DFT results

ReMoS$_{4}$ (P$\bar{6}$m2, #187) by PBE+D3(BJ) → unit cell volume (6 atoms) 102.1 Å³
ZnSn$_{5}$S$_{3}$Se$_{3}$ (R3, #146) by MACE-MPA-0 (machine-learned potential) → cell volume V (hexagonal axes, Z = 3) 1122 Å³
ZrNa$_{2}$Se$_{3}$ (P$\bar{1}$, #2) by DFT (PBEsol) → cell volume V 281.5 Å³, number of atoms in the cell 12, volume per atom 23.46 Å³
Al$_{9}$CoRuTa (R3, #146) by PET-OMat-S (machine-learned potential) → unit cell volume (hexagonal axes, 36 atoms) 544.7 Å³
Al$_{3}$Mn$_{2}$Si$_{2}$ (Cm, #8) by r2SCAN meta-GGA → volume of the conventional unit cell 184.5 Å³, number of formula units Z 2
NbScCa$_{2}$O$_{6}$ (Fm$\bar{3}$m, #225) by MACE-MPA-0 (machine-learned potential) → unit cell volume 530.6 Å³, number of formula units Z 4
MoWSSe$_{3}$ (Pm, #6) by HSE06+D3 → unit cell volume 118.1 Å³, number of formula units Z 1, volume per atom 19.69 Å³
CuNiP (P4/nmm, #129) by r2SCAN meta-GGA → volume of the conventional unit cell 72.18 Å³, number of atoms in the cell 6
GaAg$_{3}$Sr$_{2}$Ge$_{4}$ (P$\bar{4}$m2, #115) by r2SCAN meta-GGA → cell volume 215.4 Å³, number of atoms in the cell 10, volume per atom 21.54 Å³
RhCuO$_{2}$ (I4$_{1}$/amd, #141) by DFT (PBE) → unit cell volume 347.6 Å³, number of formula units Z 8
CoNb$_{2}$ (I4/mcm, #140) by vdW-DF3-opt2 → unit-cell volume 183.0 Å³, number of formula units Z 4
scheelite-type VLuO$_{4}$ by HSE06 hybrid DFT → volume of the conventional unit cell (Z = 4) 273.0 Å³